DFT results

When LiHf3Re2 (P-3m1) (partner: sapphire(0001)) is calculated with r2SCAN+rVV10, the adhesion energy per unit area on α-Al2O3(0001) calculated with r2SCAN+rVV10 is 3.38 J m-2.